{"compound": "CaCo2Ge2", "space_group": "I4/mmm", "method": "r2SCAN meta-GGA", "unit cell volume (10 atoms) [Å³]": 159.5, "volume per atom [Å³]": 15.95}
{"compound": "Cu2VO3(AsO4)", "space_group": "Cm", "method": "r2SCAN+U", "cell volume [Å³]": 273.2, "number of atoms in the cell": 22}
{"compound": "SrInSn", "space_group": "P63/mmc", "method": "DFT (PBEsol)", "conventional cell volume [Å³]": 364.4, "number of formula units Z": 4}
{"compound": "Sr2ZnCuO4", "space_group": "Amm2", "method": "HSE06 hybrid DFT", "volume of the conventional unit cell (16 atoms) [Å³]": 219.7, "volume per atom [Å³]": 13.73}
{"compound": "Gd4Rh4Si3", "space_group": "C2/c", "method": "PBE+U", "volume of the conventional unit cell (Z = 4) [Å³]": 853.6}
{"compound": "Nd2CrSbO6", "space_group": "I4mm", "method": "PBE+U", "conventional cell volume [Å³]": 301.0, "number of atoms in the cell": 20}
{"compound": "DyNi2O6", "space_group": "P-31m", "method": "CHGNet 0.3.0 (machine-learned potential)", "volume of the unit cell [Å³]": 100.4, "number of formula units Z": 1}
{"compound": "Pd2Ge2TeSe", "space_group": "P21", "method": "DFT (PBEsol)", "cell volume [Å³]": 233.7, "number of formula units Z": 2}